Calculated properties

[LDA] Nb6MoPd [Cmmm], at 3 GPa: electronic density of states near the Fermi level (within about 0.2 eV) = 0.804 states/eV per atom
[GGA-PBEsol] Nb2Ti3Mo4 [P-3m1]: electronic density of states near the Fermi level (within about 0.2 eV) = 1.090 states/eV per atom